First-principles data

r2SCAN+rVV10 predicts that bilayer YOCl has a work of separation of 0.205 J/m2, a shear stiffness per unit area of 10.1 GPa/nm and an interlayer gap between outermost atomic planes of 3.00 Å.
r2SCAN+rVV10 gives Y3Te2Se2 [Cmmm] a ΔEf of -1.92 eV atom⁻¹.
r2SCAN+rVV10 predicts that Rb8I4Br3Cl [R-3m] has a Rb phonon band center of 71 cm⁻¹, an I phonon band center of 57 cm⁻¹, a Br phonon band center of 73 cm⁻¹ and a Cl phonon band center of 100 cm⁻¹.
r2SCAN with HSE06 band edges gives an O_N center in Zn₂GeSiN₄ [I-4] (remark: further charges may be stable) an unpaired electron number in the q = +1 state of 0.00 and an unpaired electron number in the q = 0 state of 1.
r2SCAN meta-GGA gives SrMg₇O₈ [P3m1] a lowest zone-center optical phonon frequency (negative if imaginary) of 107.7 cm⁻¹, a relative permittivity εr (electronic contribution, averaged over directions) of 2.941, a directionally averaged long-wavelength refractive index of 1.715 and an extraordinary minus ordinary refractive index of 0.003.
MACE-MPA-0 (machine-learned potential) gives NiAu2Ag [Cm] a polycrystalline transverse sound velocity of 1.510 km s⁻¹ and a θD^el of 200.1 K.
HLE16 predicts that Na₂PtI₆ [R-3] (-3% [11-20] uniaxial strain) has a calculated lowest direct band-gap energy E_dir of 1.251 eV.
r2SCAN meta-GGA gives Ta2PtAl3 [R-3m] an electric field gradient (EFG) Vzz at tantalum nuclei of -7.45 ×10²¹ V/m², an electric field gradient asymmetry η at the tantalum nucleus of 0.00, an absolute value of eQV_zz/h at the tantalum nucleus of 571 MHz, a highest ν_NQR(Ta) of 122 MHz, an electric field gradient (EFG) Vzz at aluminum nuclei of -0.98 ×10²¹ V/m² and an electric field gradient asymmetry η at the aluminum nucleus of 0.08.
r2SCAN+rVV10 with HSE06 band edges gives a Li_Cd center in Cd₂ZnSe₂S [Cmc2₁] (growth conditions giving the lowest defect formation energy) (remark: further charges may be stable) a formation energy at the VBM for charge state 0 of 1.03 eV and a formation energy at the VBM for charge state -1 of 1.19 eV.
r2SCAN meta-GGA predicts that Th3P4-type La₃S₄ has a phonon energy at which the cumulative resistivity at 77 K reaches 50% of its total of 9.6 meV.
PBEsol+U gives Ba3ZnIrO6 [C2/c] a centre of the most intense infrared absorption band of 523 cm⁻¹, an intensity of the strongest infrared line of 1604 km/mol, a total intensity of the IR-active modes of 7443 km/mol and a max. polar LO freq. of 613 cm⁻¹.
r2SCAN+rVV10 predicts that Cd₂TeSe [R3m] has a ΔEf of -0.60 eV atom⁻¹.